Simulation summary

Compound  Space group  Case  Theory  Remark  Result
Sc₆Rh₇Al₁₆ (100)  Fm3̄m  top layer 4 Al, then Sc₄Rh₃  DFT (r2SCAN)  -  work function 4.1 eV
Ca₄PbSn  P4/mmm  -  hybrid DFT (HSE06)  -  calculated band gap 0.9 eV
amorphous GeAsTe (atomic ratio Ge:As:Te = 5:21:74)  -  -  r²SCAN+rVV10  a learned potential made the glass  harmonic heat capacity (100 K) 0.178 J/(g K); harmonic heat capacity (150 K) 0.198 J/(g K); harmonic heat capacity (200 K) 0.206 J/(g K); harmonic heat capacity (250 K) 0.211 J/(g K); harmonic heat capacity (300 K) 0.213 J/(g K); harmonic heat capacity (400 K) 0.216 J/(g K)
Cu₄CdZnSn₂S₈  P4̄2m  V_Zn defect, in the growth that favours it most  r²SCAN with HSE06 band edges  further charges may be stable  formation energy with Fermi level at valence band top (charge 0) 2.22 eV; formation energy with Fermi level at valence band top (charge -2) 2.50 eV
Zr₆AuBi (110)  Pm3̄  top layer half a plane of AuBi, then 2 Zr  DFT (r2SCAN)  -  surface energy 1.7 J/m²
CaTi8S16  P-3m1  -  r²SCAN+rVV10  -  shear modulus 30.9 GPa; Young's modulus 75.9 GPa; Poisson ratio 0.23; density 3.08 g/cm³; hydrostatic bulk modulus 40.7 GPa; universal anisotropy index 2.5
Ge₂Te₃  P3̄1m  -  r²SCAN+D4  -  barrier to sliding 1.74 meV/Å²
NdNiO2  P4/mmm  -  optPBE-vdW  -  net moment 0.8 μB per atom